We ran r²SCAN on GeSiO4 (space group P3_121) and found that its germanium 4s occupation number per atom is 0.5, its mean energy of the filled germanium 4s states measured from the valence band edge is -7.87 eV, its germanium 4p occupation number per atom is 1.0, its mean energy of the filled germanium 4p states measured from the valence band edge is -4.35 eV, its silicon 3p occupation number per atom is 0.9 and its mean energy of the filled silicon 3p states measured from the valence band edge is -3.94 eV. When Mn3CrO6 (space group R-3) is calculated with r2SCAN+U, the manganese 3d occupation number per atom is 4.9, the mean energy of the filled manganese 3d states measured from the valence band edge is -4.04 eV, the chromium 3d occupation number per atom is 4.1, the mean energy of the filled chromium 3d states measured from the valence band edge is -2.82 eV, the oxygen 2p occupation number per atom is 5.1 and the mean energy of the filled oxygen 2p states measured from the valence band edge is -4.04 eV. We ran r²SCAN on Ti5Sn3P (space group P63/mcm) and found that its phosphorus 3p occupation number per atom is 3.7 and its EF-referenced center of mass of the occupied P 3p partial DOS is -4.48 eV. When Ca8AsP5 (space group I-4) is calculated with r²SCAN, the arsenic 4s occupation number per atom is 1.8, the EF-referenced center of mass of the occupied As 4s partial DOS is -9.43 eV, the arsenic 4p occupation number per atom is 4.7, the EF-referenced center of mass of the occupied As 4p partial DOS is -1.19 eV, the phosphorus 3p occupation number per atom is 4.8 and the EF-referenced center of mass of the occupied P 3p partial DOS is -1.15 eV. We ran r2SCAN+rVV10 on MgSn2Bi (space group P2_1/m) and found that its tin 5s occupation number per atom is 1.6, its EF-referenced center of mass of the occupied Sn 5s partial DOS is -6.93 eV, its tin 5p occupation number per atom is 2.5, its bismuth 6s occupation number per atom is 1.9, its EF-referenced center of mass of the occupied Bi 6s partial DOS is -11.04 eV and its bismuth 6p occupation number per atom is 4.0. When LaRuH5 (space group P2_1/m) is calculated with r²SCAN, the hydrogen 1s occupation number per atom is 1.1 and the EF-referenced center of mass of the occupied H 1s partial DOS is -5.77 eV. We ran r²SCAN on MnAu5Sb (space group P4/mmm) and found that its manganese 3d occupation number per atom is 5.4, its EF-referenced center of mass of the occupied Mn 3d partial DOS is -3.71 eV, its gold 5d occupation number per atom is 9.7, its EF-referenced center of mass of the occupied Au 5d partial DOS is -4.68 eV, its antimony 5s occupation number per atom is 1.9 and its EF-referenced center of mass of the occupied Sb 5s partial DOS is -9.35 eV. We ran r²SCAN on VCrGeC (space group P-3m1) and found that its germanium 4p occupation number per atom is 2.8, its EF-referenced center of mass of the occupied Ge 4p partial DOS is -3.76 eV, its carbon 2p occupation number per atom is 3.3 and its EF-referenced center of mass of the occupied C 2p partial DOS is -4.64 eV.